Q: What does r²SCAN0 give for vulcanite cupric telluride [Pmmn]?
A: The θ_Debye is 189 K.